DFT results

Task: estimate the HSEsol result for Sr2F5 in C2/m.
Answer: total magnetic moment 0.00 μB/formula unit

Q: What does r2SCAN give for orthorhombic CoMnN2 in No. 33?
A: The total magnetic moment is 0.00 μB/formula unit.

Q: What does r2SCAN give for CaMg(PO4)F in C2/c?
A: The total magnetic moment is 0.00 μB/formula unit.

Q: What does HSE06 give for tetragonal CdZnO2 in No. 122?
A: The total magnetic moment is 0.00 μB/formula unit.

Q: What does r2SCAN give for V2CoH6 in I4/mmm?
A: The total magnetic moment is 0.00 μB/formula unit.

Q: What does PBEsol give for GdC2 in I4/mmm (remark: not the ground state)?
A: The total magnetic moment is 6.89 μB/formula unit.

Task: estimate the r2SCAN result for hexagonal Zr6MnTe2 in No. 189.
Answer: total magnetic moment 2.31 μB/formula unit

Task: estimate the r2SCAN+rVV10 result for monoclinic AgAl2Cl7 in No. 5.
Answer: total magnetic moment 0.00 μB/formula unit

Q: What does r2SCAN+rVV10 give for rhombohedral Li2Mg12ScAlO16 in No. 166?
A: The total magnetic moment is 0.00 μB/formula unit.

Task: estimate the r2SCAN+rVV10 result for monoclinic C3H4EuN4O3 in No. 14.
Answer: total magnetic moment 7.00 μB/formula unit

Task: estimate the PBEsol result for monoclinic Co10Pd5Ni in No. 6 (remark: another spin order may be lower).
Answer: total magnetic moment 20.32 μB/formula unit

Task: estimate the r2SCAN result for rhombohedral MnIr2Ga4 in No. 166.
Answer: total magnetic moment 3.42 μB/formula unit

Task: estimate the r2SCAN result for monoclinic Zr6Ga2FeN3 in No. 12 (remark: another spin order may be lower).
Answer: total magnetic moment 1.76 μB/formula unit

Task: estimate the WC result for tetragonal NiGa2Se4 in No. 82 (remark: another spin order may be lower).
Answer: total magnetic moment 1.46 μB/formula unit

Task: estimate the HSE06 result for rhombohedral Mg2In3MnS8 in No. 166 (remark: another spin order may be lower).
Answer: total magnetic moment 4.00 μB/formula unit

Task: estimate the HSEsol result for triclinic Bi8SiF6 in No. 1.
Answer: total magnetic moment 0.00 μB/formula unit